| formula | symmetry | functional | electronic DOS at the Fermi energy [per eV per atom] |
|---|---|---|---|
| V₂Rh₉Pt | P4/mmm, No. 123 | r²SCAN | 0.84 |
| LaRh₂O₅ | Pnma, No. 62 | r²SCAN | 0.27 |
| Sr2Ag3Sn5 | Ibam | r²SCAN | 0.22 |
| FeNi₆Cu | P4/mmm, No. 123 | r²SCAN | 0.74 |
| YCoRu | Imma, No. 74 | r²SCAN | 0.56 |
| Ba₃Lu₂O₇ | I4/mmm, No. 139 | r²SCAN | 0.33 |
| Cr₃Ni₁₂In | P4/mmm, No. 123 | r²SCAN | 0.98 |
| CuIn2Se4 | C2/m | r2SCAN+rVV10 | 0.19 |
| CsNa3Hg | P21/m | r²SCAN | 0.50 |
| CrNi₆Ga | P4/mmm, No. 123 | r²SCAN | 0.91 |
| Pd₉AgSb₂ | P4/mmm, No. 123 | r²SCAN | 0.48 |
| Ti₄Nb₄Ru | Fmmm, No. 69 | r²SCAN | 1.22 |
| Ag₆GaSb | P4/mmm, No. 123 | r²SCAN | 0.29 |
| La7Zr | Fm-3m | r²SCAN | 1.60 |
| PuCu2 | Imma | r²SCAN | 0.72 |
| Zr₄RhBi₂ | I4/mcm, No. 140 | r²SCAN | 0.43 |